Crystal & Space group & Case & Theory & Remark & Result \\
\hline
La3Si3Cl2 & #12 & conduction electrons & HSE06 + spin-orbit coupling & - & Seebeck coefficient S at T = 300 K and doping concentration 1e+18 cm⁻³ -3 uV/K; Seebeck coefficient S at T = 300 K and doping concentration 1e+19 cm⁻³ -3 uV/K; Seebeck coefficient S at T = 300 K and doping concentration 1e+20 cm⁻³ -3 uV/K; Seebeck coefficient S at T = 300 K and doping concentration 1e+21 cm⁻³ -3 uV/K \\
intermetallic Ca5Al2 & #72 & - & DFT (r2SCAN) & - & E_f -0.17 eV per atom \\
cubic Mg3P2 & - & V_P defect, position 8a, x/a = 0, y/b = 0, z/c = 0 & r²SCAN with HSE06 band edges & - & transition level ε(+2/+3) measured from the VBM 0.46 eV; transition level ε(+2/+3) measured down from the CBM 1.78 eV; transition level ε(+1/+2) measured from the VBM 0.72 eV; transition level ε(+1/+2) measured down from the CBM 1.52 eV; transition level ε(0/+1) measured from the VBM 2.17 eV; transition level ε(0/+1) measured down from the CBM 0.08 eV \\
intermetallic Sc8Hf & #139 & - & DFT (r2SCAN) & - & dNN(Sc–Sc) 3.16 Å; closest Sc–Hf contact distance 3.21 Å \\
manganese telluride (MnTe5) & #65 & - & r²SCAN+rVV10 & - & closest Mn–Te contact distance 2.82 Å; dNN(Te–Te) 3.01 Å \\
copper nickel selenide (CuNi3Se8) & #12 & - & DFT (r2SCAN) & - & ħω_p 3.23 eV; rms Fermi velocity ⟨v_F²⟩^(1/2) 4.17 ×10⁵ m/s; figure of merit ρ0λ 20.8 ×10⁻¹⁶ Ω m²; minimum plasma frequency 3.12 eV; largest principal plasma frequency 3.39 eV; electrical resistivity times electron mean free path (ρ·λ) for transport along the best axis 19.5 ×10⁻¹⁶ Ω m² \\
film of SiO2 (100) (P4_12_12) on CdTe (100) (F-43m) & - & - & r²SCAN+rVV10 & - & shortest nearest-neighbor distance across the interface 2.14 Å \\
Ir2Ni5Ga & Fmmm & (110) surface, 4.2 Å film & DFT (r2SCAN) & doubtful & γ_surf 1.91 J/m^2 \\
barium gallium germanide (Ba2Ga5Ge3) & #115 & - & DFT (r2SCAN) & - & barium 5d density of states at the Fermi energy per eV per barium atom 0.20; gallium 4s density of states at the Fermi energy per eV per gallium atom 0.057; gallium 4p density of states at the Fermi energy per eV per gallium atom 0.19; germanium 4s density of states at the Fermi energy per eV per germanium atom 0.046; germanium 4p density of states at the Fermi energy per eV per germanium atom 0.20 \\
mercury zinc sulfide (HgZnS2) & #160 & - & r²SCAN+rVV10 & - & bulk modulus B 69 GPa \\
intermetallic MnAl3 & #139 & (111) face & DFT (r2SCAN) & - & WF 4.25 eV \\
NdO(NO3) & #54 & - & r²SCAN+rVV10 & - & effective mass of holes in the a direction 2.1 m0; hole effective mass along the c axis 3.3 m0; hole effective mass along b 11 m0 \\
SrPd2SiP & I4mm & on the lattice of SrPd2GeP & DFT (r2SCAN) & - & lowest q = 0 optical phonon frequency ν_opt (minus sign if imaginary) 78.12 cm⁻¹ \\
C10H24Cu2N4O8 & #2 & at 0.5 GPa & SCAN+rVV10 & not the ground state & maximum spin magnetic moment on a single atom 0.634 Bohr magnetons \\
La5In4Ge & P4/mmm & - & DFT (r2SCAN) & - & lanthanum 5d density of states at the Fermi energy per eV per lanthanum atom 0.60; lanthanum 4f density of states at the Fermi energy per eV per lanthanum atom 0.067; indium 5s density of states at the Fermi energy per eV per indium atom 0.040; indium 5p density of states at the Fermi energy per eV per indium atom 0.24; germanium 4s density of states at the Fermi energy per eV per germanium atom 0.041; germanium 4p density of states at the Fermi energy per eV per germanium atom 0.25 \\
intermetallic Na2ZnSn3 & #8 & - & DFT (r2SCAN) & - & E_f -0.18 eV per atom \\
SrCo2GeP & I4mm & - & DFT (r2SCAN) & metallic, and in good metals electrons carry most of the heat & electronic thermal conductivity from the Wiedemann–Franz law at 300 K 27 W m-1 K-1; ratio of bulk modulus to shear modulus 1.62; longitudinal wave velocity 5.13 km/s; shear-wave speed cs 2.99 km/s; Debye-averaged speed of sound 3.31 km/s; θD 383 K; minimum lattice thermal conductivity κ_min 0.93 W m-1 K-1 \\
sodium cadmium manganese bromide (Na2CdMnBr6) & #146 & - & r²SCAN+U+rVV10 & - & CBM effective mass 0.42 m0 \\
Co3Mn2Cr3O16 & Cm & - & r²SCAN+U & - & CBM effective mass 3.20 m0 \\
C15H12ClF2N3O3 & #2 & - & r²SCAN+rVV10 & - & atomic volume 9.3 A^3/atom \\
Sr4AsBiO & I4mm & - & DFT (PBEsol) & without LO-TO splitting & ω_max(Γ) 305 cm⁻¹ \\
W3MoS2Se6 & #156 & +1.5% biaxial strain in (0001), no Poisson relaxation & HSE06+D3(BJ) & - & theoretical minimum direct band gap 1.041 eV; strain energy per atom 7.366 meV per atom; direction-averaged in-plane stress σip (positive for tension) 4.163 GPa \\
intermetallic IrBi2 & #14 & - & HSE06 + spin-orbit coupling & - & intrinsic conductivity per unit relaxation time (σ/τ) at T = 300 K 0.35 ×10¹⁸ per Ω m s; intrinsic conductivity per unit relaxation time (σ/τ) at T = 600 K 2.0 ×10¹⁸ per Ω m s; intrinsic conductivity per unit relaxation time (σ/τ) at T = 900 K 5.3 ×10¹⁸ per Ω m s \\
barium manganese sulfide (Ba2MnS4) & #62 & - & r²SCAN+rVV10 & - & closest Mn–S contact distance 2.14 Å; closest Ba–S contact distance 3.17 Å \\
manganese cobalt iridium germanide (MnCoIrGe) & #216 & - & DFT (r2SCAN) & metallic, and in good metals electrons carry most of the heat & carrier thermal conductivity LσT at 300 K calculated with PBEsol 41 W m-1 K-1; ratio of bulk modulus to shear modulus 2.73; longitudinal wave velocity 5.15 km/s; shear-wave speed cs 2.55 km/s; Debye-averaged speed of sound 2.87 km/s; θD 363 K; minimum lattice thermal conductivity κ_min 1.0 W m-1 K-1 \\
intermetallic Zr3Cu8 & #62 & - & DFT (r2SCAN) & - & E_f -0.18 eV per atom \\
intermetallic MoNiIr2 & #139 & Ir-193 Mossbauer data & DFT (r2SCAN) & - & Ir isomer shift δ (vs. Ir metal) 0.91 mm/s \\
strontium lanthanum cobalt oxide (SrLa2Co3O9) & #2 & - & r²SCAN+U & - & n(La 5d) per atom summed over filled states 1.1; normalized first moment of the occupied La 5d projected density of states about the VBM -3.08 eV; n(La 4f) per atom summed over filled states 0.2; normalized first moment of the occupied La 4f projected density of states about the VBM -2.15 eV; n(Co 3d) per atom summed over filled states 6.9; normalized first moment of the occupied Co 3d projected density of states about the VBM -4.26 eV \\
Ni3IrGe4 & Pm & - & DFT (r2SCAN) & - & electronic DOS at the Fermi energy 0.28 per eV per atom \\
Ge2F2IBr & #9 & - & r²SCAN+rVV10 & - & atomic volume 23.8 A^3/atom \\
hafnium zirconium oxide (HfZrO4) & #7 & F_O–W_Hf pair, atomically ordered alloy & PBE0 & - & transition level ε(+2/+3) measured from the VBM 3.26 eV; transition level ε(+1/+2) measured from the VBM 3.58 eV; transition level ε(0/+1) measured from the VBM 4.81 eV; transition level ε(-1/0) measured from the VBM 5.14 eV \\
magnesium cobalt ruthenium oxide (MgCoRuO6) & #163 & - & r²SCAN+U & - & electric field gradient asymmetry η at the ruthenium nucleus 0.00; Ru quadrupolar coupling constant CQ (absolute value) 62.9 MHz; highest NQR transition frequency for Ru 18.9 MHz; EFG tensor eigenvalue Vzz for O 2.30 ×10²¹ V/m²; electric field gradient asymmetry η at the oxygen nucleus 0.73; O quadrupolar coupling constant CQ (absolute value) 1.43 MHz \\